First-principles data

Li2NiCu9 intermetallic (P-3m1) / SevenNet-l3i5 (machine-learned potential) / cell volume 140.2 Å³ / number of formula units Z 1
HgHfO3 (mercury hafnium oxide) (R-3c) / DFT-PBEsol / cell volume (hexagonal axes, Z = 6) 387.9 Å³
Fe3O5 (iron oxide) (Cmcm) / DFT-r2SCAN / cell volume 352.3 Å³ / number of atoms in the cell 32
C (R-3m) / DFT (LDA) / cell volume (hexagonal axes) 106.4 Å³ / number of atoms in the cell 12 / volume per atom 8.869 Å³
CsNaTl2Br8 (cesium sodium thallium bromide) (I-4) / r2SCAN+rVV10 / cell volume (24 atoms) 860.4 Å³
Sb1 Sc4 Te4 (C2/m) / DFT (LDA) / cell volume (18 atoms) 463.1 Å³ / volume per atom 25.73 Å³
B2 Ca1 Ge2 O6 (R-3) / DFT-HSE06 / cell volume (hexagonal axes) 483.8 Å³ / number of atoms in the cell 33
SbGa3N2As2 (P3m1) / DFT-HSE06 / cell volume (Z = 1) 136.2 Å³
KGaSe2 (potassium gallium selenide) (C2/c) / DFT-r2SCAN / cell volume 484.8 Å³ / number of formula units Z 4
silver orthovanadate (Ag3VO4) (Cmcm) / DFT-HSE06 / cell volume 513.6 Å³ / number of atoms in the cell 32
LuCuIn intermetallic (P-62m) / MACE-MPA-0 (machine-learned potential) / cell volume 182.8 Å³ / number of atoms in the cell 9
Ca4Ni4AlCd intermetallic (Pmmm) / PET-OMat-S (machine-learned potential) / cell volume (Z = 1) 204.0 Å³
Hf2GaSb (hafnium gallium antimonide) (P2_1) / r2SCAN+rVV10 / cell volume 164.2 Å³ / number of atoms in the cell 8
trigonal Te (P3221) / PET-MAD-S 1.6+D3(BJ) (machine-learned potential) / cell volume (3 atoms) 104.7 Å³
IrCu2Al4 (Cmmm) / PET-OMAD-S (machine-learned potential) / cell volume 199.7 Å³ / number of atoms in the cell 14 / volume per atom 14.27 Å³
CaInCl3 (calcium indium chloride) (R-3) / r2SCAN+rVV10 / cell volume (hexagonal axes, Z = 6) 936.6 Å³ / volume per atom 31.22 Å³
Ru3Pt intermetallic (Imm2) / DFT-PBE / cell volume 114.0 Å³ / number of formula units Z 2
Sr4CrO6 (strontium chromium oxide) (C2/c) / PBE+U / cell volume (Z = 4) 658.2 Å³
rhodium monoboride (RhB) (Pnma) / DFT-r2SCAN / cell volume (8 atoms) 77.36 Å³
C22H12Se4 (P-1) / vdW-DF2 / cell volume (76 atoms) 939.6 Å³
HgIrF6 (mercury iridium fluoride) (R-3) / SevenNet-0 (machine-learned potential) / cell volume (hexagonal axes, Z = 3) 366.0 Å³
Al3 Ba20 Ca20 Mg18 P39 (Cm) / LAK / cell volume 5364 Å³ / number of formula units Z 2
Cr2 Fe1 S2 Se2 (C2/m) / MACE-MPA-0 (machine-learned potential) / cell volume (14 atoms) 249.6 Å³
alpha-cesium tetraiodocadmate / r2SCAN+rVV10 / cell volume 663.5 Å³ / number of formula units Z 2